First-principles data

Q: What does DFT-r2SCAN give for Cu4MnS5 in I-4, No. 82?
A: The logarithmic derivative of the magnetic moment with respect to volume is 1.29 and the bulk modulus of elasticity is 79.9 GPa.